In3Sr2Ba (space group P4/mmm)
functional: r²SCAN
E_above_hull: 37 meV per atom
cohesive energy of the solid: 2.67 eV atom⁻¹
electronic density of states at the Fermi level N(EF): 0.60 per eV per atom
Sommerfeld constant without mass enhancement: 8.52 mJ/(mol K²)
density: 5.18 g/cc

RhTcGdSi2 (space group I-4m2)
functional: r²SCAN
E_above_hull: 0.0 meV per atom
cohesive energy of the solid: 5.95 eV atom⁻¹
electronic density of states at the Fermi level N(EF): 0.52 per eV per atom
Sommerfeld constant without mass enhancement: 6.15 mJ/(mol K²)
density: 8.11 g/cc

AgPt (space group Pmmn)
functional: r²SCAN
E_above_hull: 37 meV per atom
cohesive energy of the solid: 4.32 eV atom⁻¹
electronic density of states at the Fermi level N(EF): 0.38 per eV per atom
Sommerfeld constant without mass enhancement: 1.80 mJ/(mol K²)
density: 15.53 g/cc
ΔHf (incl. SOC): -0.029 eV atom⁻¹

Sn2Pd5La (space group Immm)
functional: r²SCAN
E_above_hull: 79 meV per atom
cohesive energy of the solid: 4.52 eV atom⁻¹
electronic density of states at the Fermi level N(EF): 0.49 per eV per atom
Sommerfeld constant without mass enhancement: 9.20 mJ/(mol K²)
density: 9.55 g/cc
ΔHf (incl. SOC): -0.644 eV atom⁻¹

α-ruthenium(III) iodide (RuI3) (space group R-3)
functional: r2SCAN+rVV10
E_above_hull: 0.0 meV per atom
cohesive energy of the solid: 2.91 eV atom⁻¹
electronic density of states at the Fermi level N(EF): 0.68 per eV per atom
Sommerfeld constant without mass enhancement: 6.40 mJ/(mol K²)
density: 6.13 g/cc
ΔHf (incl. SOC): -0.136 eV atom⁻¹
observed: RuI3 (hexagonal, P63/mcm): density 6 g/cm³ (298 K); RuI3 (phase not stated): formation enthalpy -65.7 kJ/mol (298 K)

Rh5V2Ge (space group Pbam)
functional: r²SCAN
E_above_hull: 0.0 meV per atom
cohesive energy of the solid: 5.54 eV atom⁻¹
electronic density of states at the Fermi level N(EF): 0.87 per eV per atom
Sommerfeld constant without mass enhancement: 16.32 mJ/(mol K²)
density: 10.5 g/cc

Zn4Au2Mg (space group P42/mnm)
functional: r²SCAN
E_above_hull: 24 meV per atom
cohesive energy of the solid: 2.32 eV atom⁻¹
electronic density of states at the Fermi level N(EF): 0.22 per eV per atom
Sommerfeld constant without mass enhancement: 3.71 mJ/(mol K²)
density: 9.68 g/cc
ΔHf (incl. SOC): -0.272 eV atom⁻¹

Cu2PtHf3 (space group P-3m1)
functional: r²SCAN
E_above_hull: 87 meV per atom
cohesive energy of the solid: 5.86 eV atom⁻¹
electronic density of states at the Fermi level N(EF): 0.84 per eV per atom
Sommerfeld constant without mass enhancement: 11.82 mJ/(mol K²)
density: 13.7 g/cc
ΔHf (incl. SOC): -0.447 eV atom⁻¹

CoRb4H6 (space group Im-3m)
functional: r²SCAN
E_above_hull: 70 meV per atom
cohesive energy of the solid: 2.16 eV atom⁻¹
electronic density of states at the Fermi level N(EF): 0.17 per eV per atom
Sommerfeld constant without mass enhancement: 4.3 mJ/(mol K²)
density: 2.55 g/cc

AlAg2Ba2 (space group C2/c)
functional: r²SCAN
E_above_hull: 37 meV per atom
cohesive energy of the solid: 2.93 eV atom⁻¹
electronic density of states at the Fermi level N(EF): 0.59 per eV per atom
Sommerfeld constant without mass enhancement: 7.00 mJ/(mol K²)
density: 5.65 g/cc

Sr5Pt19 (space group R-3m)
functional: r²SCAN
E_above_hull: 2 meV per atom
cohesive energy of the solid: 5.56 eV atom⁻¹
electronic density of states at the Fermi level N(EF): 0.56 per eV per atom
Sommerfeld constant without mass enhancement: 31.9 mJ/(mol K²)
density: 15.1 g/cc
ΔHf (incl. SOC): -0.662 eV atom⁻¹

Sr3In7Ga4 (space group C2/m)
functional: r²SCAN
E_above_hull: 44 meV per atom
cohesive energy of the solid: 2.81 eV atom⁻¹
electronic density of states at the Fermi level N(EF): 0.34 per eV per atom
Sommerfeld constant without mass enhancement: 11.1 mJ/(mol K²)
density: 6.21 g/cc

Zr2TiIn2 (space group C2/m)
functional: r²SCAN
E_above_hull: 73 meV per atom
cohesive energy of the solid: 4.45 eV atom⁻¹
electronic density of states at the Fermi level N(EF): 0.46 per eV per atom
Sommerfeld constant without mass enhancement: 5.35 mJ/(mol K²)
density: 7.11 g/cc

Na3B20 (space group Cmmm)
functional: r²SCAN
E_above_hull: 0.0 meV per atom
cohesive energy of the solid: 5.62 eV atom⁻¹
electronic density of states at the Fermi level N(EF): 0.08 per eV per atom
Sommerfeld constant without mass enhancement: 4.6 mJ/(mol K²)
density: 2.17 g/cc

Ga2Rh3Mg3 (space group Immm)
functional: r²SCAN
E_above_hull: 90 meV per atom
cohesive energy of the solid: 3.93 eV atom⁻¹
electronic density of states at the Fermi level N(EF): 0.21 per eV per atom
Sommerfeld constant without mass enhancement: 4.00 mJ/(mol K²)
density: 7.21 g/cc

ordered PtSb0.75As0.25 (space group P-6m2)
functional: r²SCAN
E_above_hull: 83 meV per atom
cohesive energy of the solid: 4.52 eV atom⁻¹
electronic density of states at the Fermi level N(EF): 0.47 per eV per atom
Sommerfeld constant without mass enhancement: 2.20 mJ/(mol K²)
density: 12.56 g/cc
ΔHf (incl. SOC): -0.334 eV atom⁻¹

Ti2YGe2 (space group I4/mmm)
functional: r²SCAN
E_above_hull: 70 meV per atom
cohesive energy of the solid: 5.03 eV atom⁻¹
electronic density of states at the Fermi level N(EF): 0.32 per eV per atom
Sommerfeld constant without mass enhancement: 3.85 mJ/(mol K²)
density: 5.68 g/cc

UFeCsSe3 (space group Cmcm)
functional: r2SCAN+rVV10
E_above_hull: 0.0 meV per atom
cohesive energy of the solid: 4.58 eV atom⁻¹
electronic density of states at the Fermi level N(EF): 0.35 per eV per atom
Sommerfeld constant without mass enhancement: 4.92 mJ/(mol K²)
density: 6.28 g/cc
ΔHf (incl. SOC): -1.277 eV atom⁻¹

PtPd2RhV2 (space group Pmc21)
functional: r²SCAN
E_above_hull: 51 meV per atom
cohesive energy of the solid: 5.17 eV atom⁻¹
electronic density of states at the Fermi level N(EF): 0.81 per eV per atom
Sommerfeld constant without mass enhancement: 11.52 mJ/(mol K²)
density: 11.83 g/cc
ΔHf (incl. SOC): -0.390 eV atom⁻¹

AuRh2Ta2 (space group P4/mbm)
functional: r²SCAN
E_above_hull: 84 meV per atom
cohesive energy of the solid: 6.41 eV atom⁻¹
electronic density of states at the Fermi level N(EF): 0.69 per eV per atom
Sommerfeld constant without mass enhancement: 8.15 mJ/(mol K²)
density: 15.44 g/cc
ΔHf (incl. SOC): -0.374 eV atom⁻¹

Rh12Y2Sb7 (space group P-3)
functional: r²SCAN
E_above_hull: 0.0 meV per atom
cohesive energy of the solid: 4.96 eV atom⁻¹
electronic density of states at the Fermi level N(EF): 0.74 per eV per atom
Sommerfeld constant without mass enhancement: 36.8 mJ/(mol K²)
density: 9.84 g/cc
ΔHf (incl. SOC): -0.604 eV atom⁻¹

silicon monotelluride (SiTe) (space group R-3m)
functional: r2SCAN+rVV10
E_above_hull: 135 meV per atom
cohesive energy of the solid: 3.61 eV atom⁻¹
electronic density of states at the Fermi level N(EF): 0.07 per eV per atom
Sommerfeld constant without mass enhancement: 0.32 mJ/(mol K²)
density: 5.00 g/cc
ΔHf (incl. SOC): 0.061 eV atom⁻¹

PdCoSc2 (space group P4/mmm)
functional: r²SCAN
E_above_hull: 0.0 meV per atom
cohesive energy of the solid: 4.86 eV atom⁻¹
electronic density of states at the Fermi level N(EF): 0.41 per eV per atom
Sommerfeld constant without mass enhancement: 3.84 mJ/(mol K²)
density: 6.33 g/cc

MgSi2 (space group R-3m)
functional: r²SCAN
E_above_hull: 133 meV per atom
cohesive energy of the solid: 3.65 eV atom⁻¹
electronic density of states at the Fermi level N(EF): 0.24 per eV per atom
Sommerfeld constant without mass enhancement: 1.71 mJ/(mol K²)
density: 2.33 g/cc

Y3Cu (space group Immm)
functional: r²SCAN
E_above_hull: 81 meV per atom
cohesive energy of the solid: 4.10 eV atom⁻¹
electronic density of states at the Fermi level N(EF): 0.91 per eV per atom
Sommerfeld constant without mass enhancement: 8.60 mJ/(mol K²)
density: 5.07 g/cc

TbNiIn (space group P-62m)
functional: r²SCAN
E_above_hull: 5 meV per atom
electronic density of states at the Fermi level N(EF): 0.93 per eV per atom
Sommerfeld constant without mass enhancement: 6.57 mJ/(mol K²)
density: 9.20 g/cc

Bi4PtNi (space group P2/m)
functional: r2SCAN+rVV10
E_above_hull: 47 meV per atom
cohesive energy of the solid: 3.63 eV atom⁻¹
electronic density of states at the Fermi level N(EF): 0.48 per eV per atom
Sommerfeld constant without mass enhancement: 6.84 mJ/(mol K²)
density: 11.77 g/cc
ΔHf (incl. SOC): -0.045 eV atom⁻¹

Y5Ca (space group P4/mmm)
functional: r²SCAN
E_above_hull: 58 meV per atom
cohesive energy of the solid: 3.72 eV atom⁻¹
electronic density of states at the Fermi level N(EF): 0.51 per eV per atom
Sommerfeld constant without mass enhancement: 7.14 mJ/(mol K²)
density: 3.84 g/cc

Bi3Pr5 (space group P63/mcm)
functional: r2SCAN+rVV10
remark: 4f levels left out
E_above_hull: 0.0 meV per atom
electronic density of states at the Fermi level N(EF): 0.83 per eV per atom
Sommerfeld constant without mass enhancement: 15.60 mJ/(mol K²)
density: 8.52 g/cc
ΔHf (incl. SOC): -0.949 eV atom⁻¹

Y2Mg3In3 (space group Pmmm)
functional: r²SCAN
E_above_hull: 24 meV per atom
cohesive energy of the solid: 3.00 eV atom⁻¹
electronic density of states at the Fermi level N(EF): 0.42 per eV per atom
Sommerfeld constant without mass enhancement: 7.92 mJ/(mol K²)
density: 5.12 g/cc

AlMg2La3 (space group P-3m1)
functional: r²SCAN
E_above_hull: 25 meV per atom
cohesive energy of the solid: 3.35 eV atom⁻¹
electronic density of states at the Fermi level N(EF): 0.98 per eV per atom
Sommerfeld constant without mass enhancement: 13.92 mJ/(mol K²)
density: 4.55 g/cc

Ag6ScSi2 (space group P4/mmm)
functional: r²SCAN
E_above_hull: 82 meV per atom
cohesive energy of the solid: 3.51 eV atom⁻¹
electronic density of states at the Fermi level N(EF): 0.34 per eV per atom
Sommerfeld constant without mass enhancement: 7.11 mJ/(mol K²)
density: 7.95 g/cc